Simulation summary

Within r²SCAN+rVV10 with HSE06 band edges, the W2C(101) [Pbcn]/Ge(111) [Fd-3m] contact (remark: this method failed a lab check: a barrier's change between two metals on one substrate) is found to have a φ_Bn of 0.52 eV and a φ_Bp of 0.15 eV.
Within r²SCAN, In5Pd4Rh in P4/mmm, no. 123 is found to have a ⟨q_Bader⟩(Rh) of -0.70 e, a ⟨q_Bader⟩(Pd) of -0.62 e and a ⟨q_Bader⟩(In) of 0.63 e.
Within r²SCAN, LuO3Sc in P6_3cm, no. 185 is found to have an O 2p PDOS per atom integrated over occupied states of 5.0 and a mean energy of the filled oxygen 2p states measured from the valence band edge of -2.20 eV.
Bi2S2Se in R-3m, no. 166 was studied in r²SCAN+rVV10, where its Pugh ratio (K/G) equals 1.68, its longitudinal acoustic velocity equals 3.02 km s⁻¹, its v_t equals 1.74 km s⁻¹, its Debye-averaged speed of sound equals 1.93 km s⁻¹, its T_D equals 191 K and its minimal lattice thermal conductivity (k_min) equals 0.40 W m⁻¹ K⁻¹.
Within r²SCAN, B4GaTi3 in Pmmm, no. 47 is found to have a second-order elastic constant C44 of 205 GPa, a second-order elastic constant C55 of 205 GPa and a second-order elastic constant C66 of 220 GPa.
Within HSE, a magnesium-for-scandium substitution complexed with a vacant scandium site in cubic O3Sc2 in Ia-3, no. 206 (remark: Mg_Sc–v_Sc(+2) can rearrange into a lower defect; the host may rearrange around Mg_Sc–v_Sc(+2); the host may rearrange around v_Sc(+2); a lower state of v_Sc(+2) may be missing) is found to have an E_bind for Mg_Sc× + Va_Sc•• -> (Mg_Sc-Va_Sc)•• (isolated defects minus complex) of 0.65 eV.
Within HSE, the (11-1) surface of Tl4Si5O12 in C2/c (ending in O over O and 2 O, from the bulk band edges) is found to have a surface ionization energy of 6.1 eV.
Within r²SCAN with spin–orbit coupling, valence-band holes in ordered CaTe0.8Se0.2 in Immm, no. 71 is found to have a S at carrier concentration 1e+18 cm⁻³ and T = 600 K of 525 uV/K, a S at carrier concentration 1e+19 cm⁻³ and T = 600 K of 331 uV/K, a S at carrier concentration 1e+20 cm⁻³ and T = 600 K of 162 uV/K and a S at carrier concentration 1e+21 cm⁻³ and T = 600 K of 45 uV/K.
Within HSE, interstitial nitrogen in BGa7N8 in Cm, no. 8 (remark: further charges may be stable) is found to have a zero-phonon transition energy for electron capture by the q = +1 defect of 2.26 eV, an E_rel (e⁻ capture at q = +1) of 0.92 eV, an avg. phonon energy (e⁻ capture at q = +1) of 94 meV, a lower-bound Huang-Rhys factor for capture of an electron by the defect with charge +1 of 9.8, a classical ΔE_b for nonradiative electron capture at charge +1 of 0.48 eV and a peak photon energy emitted if electron capture by the +1 charge state is radiative of 1.33 eV.
An indium-for-tin substitution in half-Heusler HfNiSn in F-43m, no. 216 was studied in r²SCAN with HSE06 band edges, where its acceptor ionization energy (0/1-) equals 0.03 eV and its transition level ε(0/1-) measured down from the CBM equals 0.43 eV.
BaMg2S3 in Immm was studied in r²SCAN, where its shear modulus G equals 33 GPa and its Young's modulus E equals 83 GPa.
AlTi6Zn in P4/mmm, no. 123 was studied in r²SCAN, where its second-order elastic constant C11 equals 165 GPa, its second-order elastic constant C12 equals 73.7 GPa, its second-order elastic constant C13 equals 82.6 GPa, its second-order elastic constant C33 equals 169 GPa, its second-order elastic constant C44 equals 83.9 GPa and its second-order elastic constant C66 equals 81.3 GPa.
Within r²SCAN, CuPd14Sb in Amm2, no. 38 is found to have a net spin moment of 0.1 μB per atom.
Within r²SCAN, B3H4Na3O8 in Cc, no. 9 (remark: signs depend on the cell's orientation) is found to have a piezoelectric stress coefficient e31 of -0.21 C/m2, a piezoelectric stress coefficient e32 of 0.46 C/m2, a piezoelectric stress coefficient e33 of -0.16 C/m2 and a piezoelectric stress coefficient e35 of -0.11 C/m2.
Within r²SCAN+U, Nb3O8V3 in Cm, no. 8 is found to have a bulk modulus B of 161 GPa.
Al4Cu2Rh in I4/mmm, no. 139 was studied in GGA-PBEsol (remark: without LO-TO splitting), where its highest optical phonon frequency at Γ equals 368 1/cm.
Within r²SCAN+U+rVV10 shifted to the HSE06 gap, Cl6CuRb2V in P-3m1, no. 164 is found to have a calculated absorption edge offset above E_g of 0.07 eV, a direct contribution to the absorption coefficient at 589 nm of 6.9 per μm and a limiting efficiency of a 0.5-micrometre-thick solar cell based on the direct absorption spectrum of 20.7 %.
Within HISS, F4FeLi in I-4, no. 82 is found to have a lowest Γ-point phonon frequency excluding acoustic modes (imaginary reported as negative) of 19.81 1/cm.
Co3Si5Tm2 in C2/c, no. 15 was studied in r²SCAN (remark: 4f moments left out), where its normalized volume derivative of the magnetic moment, (V/M)(dM/dV) equals 5.08 and its bulk modulus of elasticity equals 154 GPa.
ordered LaTe0.75S0.25 in Cmmm, no. 65 was studied in r²SCAN+rVV10, where its Fermi-level density of states equals 0.42 per eV per atom.
BaPd2Zn in R-3m was studied in r²SCAN, where its ⟨q_Bader⟩(Ba) equals 1.24 e, its ⟨q_Bader⟩(Pd) equals -0.70 e and its ⟨q_Bader⟩(Zn) equals 0.16 e.
SSeSnSr in P4/mmm, no. 123 was studied in r²SCAN, where its lowest Γ-point phonon frequency excluding acoustic modes (imaginary reported as negative) equals -134.3 1/cm.
Within r²SCAN, Ca2IrGa12 in P4/mmm is found to have a spectral reflectance R(λ) at 450 nm of 61 %, a spectral reflectance R(λ) at 550 nm of 60 %, a spectral reflectance R(λ) at 633 nm of 56 % and a spectral reflectance R(λ) at 650 nm of 55 %.
Within r²SCAN with spin–orbit coupling, P2S6Ti in P4_2/m, no. 84 is found to have a r2SCAN band gap with spin-orbit coupling of 1.20 eV.